Within MACE-MPA-0 (machine-learned potential), tetragonal Mn3Se2 in No. 99 is found to have a cell volume of 84.76 Å³ and a number of formula units Z of 1.
Within LAK, tetragonal ZrSiO4 in No. 113 is found to have a cell volume (12 atoms) of 124.1 Å³.
Within r2SCAN meta-GGA, V6BC3 in P21/m is found to have a cell volume of 200.0 Å³ and a number of atoms in the cell of 20.
Within r2SCAN meta-GGA, monoclinic Cr2Li2O7 in No. 15 is found to have a cell volume (44 atoms) of 568.5 Å³.
Within vdW-DF-cx, rhombohedral IrLa2Ba in No. 166 is found to have a cell volume (hexagonal axes) of 440.9 Å³ and a number of atoms in the cell of 12.
Within r2SCAN meta-GGA, orthorhombic Al4RhCa in No. 51 is found to have a cell volume of 221.0 Å³ and a number of atoms in the cell of 12.
Within DFT (PBEsol), monoclinic Pb2Sn2TiTa11 in No. 5 is found to have a cell volume of 589.8 Å³ and a number of atoms in the cell of 32.
RuCoSi2 in P21 was studied in DFT (PBEsol), where its cell volume equals 95.56 Å³ and its number of atoms in the cell equals 8.
trigonal Al2GaP3 in No. 156 was studied in PET-MAD-S 1.6+D3(BJ) (machine-learned potential), where its cell volume (Z = 1) equals 120.8 Å³ and its volume per atom equals 20.14 Å³.
trigonal Al3AgLi2Te6 in No. 157 was studied in LAK, where its cell volume equals 334.4 Å³ and its number of atoms in the cell equals 12.
orthorhombic CuCa3Ba in No. 63 was studied in DFT (PBE), where its cell volume (20 atoms) equals 778.2 Å³.
monoclinic GaAlSc4N6 in No. 12 was studied in r2SCAN meta-GGA, where its cell volume (24 atoms) equals 254.4 Å³.
Ta6PtAl in P-4m2 was studied in DFT (PBEsol), where its cell volume (Z = 2) equals 271.5 Å³.
AuInS2 in P42/m was studied in PET-OMat-S (machine-learned potential), where its cell volume equals 276.9 Å³ and its number of formula units Z equals 2.
rhombohedral Tl3AsSe3 in No. 160 was studied in PET-MAD-S 1.6 (machine-learned potential), where its cell volume (hexagonal axes, 21 atoms) equals 640.0 Å³.
Within r2SCAN meta-GGA, rhombohedral Cu6RbSb2 in No. 166 is found to have a cell volume (hexagonal axes, Z = 3) of 577.5 Å³.
rock-salt CaS in Fm-3m was studied in MACE-MPA-0+D3(BJ) (machine-learned potential), where its cell volume (8 atoms) equals 179.9 Å³.
rhombohedral Hf5Sc2KN8 in No. 166 was studied in r2SCAN meta-GGA, where its cell volume (hexagonal axes, Z = 3) equals 592.8 Å³ and its volume per atom equals 12.35 Å³.
Within r2SCAN meta-GGA, tetragonal RhCaGe in No. 129 is found to have a cell volume of 121.1 Å³ and a number of atoms in the cell of 6.
Ga8Si in C2/m was studied in r2SCAN meta-GGA, where its cell volume (Z = 16) equals 2820 Å³ and its volume per atom equals 19.58 Å³.
Hg4SeTe3 in P-4m2 was studied in MACE-MPA-0 (machine-learned potential), where its cell volume equals 284.4 Å³, its number of atoms in the cell equals 8 and its volume per atom equals 35.56 Å³.
Within PET-OMat-S (machine-learned potential), Ta11Cr in Cmmm is found to have a cell volume (24 atoms) of 426.0 Å³.
Ge2SeS3 in I-42d was studied in HSEsol, where its cell volume equals 2293 Å³ and its number of formula units Z equals 8.
trigonal Ca2BaCs3H9 in No. 164 was studied in r2SCAN meta-GGA, where its cell volume equals 326.8 Å³ and its number of atoms in the cell equals 15.
Within r2SCAN meta-GGA, orthorhombic W4PrSi2 in No. 65 is found to have a cell volume of 260.5 Å³ and a number of formula units Z of 2.
tetragonal Ru4TiGe3 in No. 139 was studied in MACE-MPA-0 (machine-learned potential), where its cell volume equals 223.2 Å³ and its number of formula units Z equals 2.
Within DFT (PBEsol), cubic Mn2La2O7 in No. 227 is found to have a cell volume of 1059 Å³ and a number of formula units Z of 8.
orthorhombic Ag4GeTe4 in No. 63 was studied in r²SCAN+rVV10, where its cell volume equals 1018 Å³ and its number of atoms in the cell equals 36.
Within r2SCAN meta-GGA, orthorhombic Sn3Tl5La2 in No. 65 is found to have a cell volume (Z = 2) of 575.0 Å³.
tetragonal Pt3Y2Ca in No. 123 was studied in N12, where its cell volume (Z = 1) equals 124.4 Å³.
Within SevenNet-l3i5 (machine-learned potential), rhombohedral MgO in No. 166 is found to have a cell volume (hexagonal axes) of 465.8 Å³ and a number of formula units Z of 24.
Within PET-OMat-S (machine-learned potential), orthorhombic Sn2AgSe3 in No. 71 is found to have a cell volume of 301.1 Å³, a number of formula units Z of 2 and a volume per atom of 25.09 Å³.